Simulation summary

Formula & Symmetry & Method & Result & measured \\
\hline
Na-Cd-Bi compound NaCdBi & F-43m, No. 216 & PBEsol, quasi-harmonic to first order, at constant pressure, with the electrons' part, if any & molar heat capacity C_p at room temperature using the PBEsol functional 75.6 J/(mol K) & - \\
IrBiAs (iridium bismuth arsenide) & P21/c, No. 14 & a learned potential, harmonic, on a structure that the potential relaxed and DFT didn't & upper-to-lower edge frequency ratio of the lowest phonon band gap (machine-learning potential, 1 if no gap) 1.07; MLIP zero-point energy E_ZPE 29.3 meV per atom; S_vib (298 K, MLIP) 104.4 J/(mol K) & - \\
rutile SnO2 & P42/mnm & GGA-PBEsol & α_V/3 (300 K) 3.731 ppm/°C; Grüneisen parameter at room temperature 0.816; Cp (300 K) 56.61 J/(mol K); S_298.15 55.20 J/(mol K) & linear thermal expansion coefficient = 4 10⁻⁶/K (tetragonal), Grüneisen parameter = 0.892 (rutile, 298 K, thermodynamic, from measured expansion, bulk modulus and heat capacity), heat capacity = 12.6 cal/(mol K) (298 K), standard entropy = 49.04 J/(mol K) (298.15 K) \\
YNiSi (yttrium nickel silicide) & Pnma, No. 62 & a learned potential, quasi-harmonic to first order, at constant pressure, on a structure that the potential relaxed and DFT didn't & heat capacity at constant pressure at 300 K by a learned potential 70.2 J/(mol K) & - \\